DFT results

We ran r²SCAN on Al<sub>3</sub>NiLa<sub>3</sub>Si<sub>2</sub> [P-62m] and found that its shortest Ni–Al distance is 2.72 angstrom, its shortest Al–Si distance is 2.87 angstrom and its shortest La–Ni distance is 2.90 angstrom.
We ran r²SCAN on Ba2CaMnN4 [Pbca] and found that its Ca-site V<sub>zz</sub> is 2.89 ×10²¹ V/m², its η of the EFG at Ca is 0.89, its absolute value of eQV_zz/h at the calcium nucleus is 2.85 MHz, its Ca NQR frequency ν<sub>NQR</sub> (highest line) is 0.560 MHz, its Mn-site V<sub>zz</sub> is -4.13 ×10²¹ V/m² and its η of the EFG at Mn is 0.83.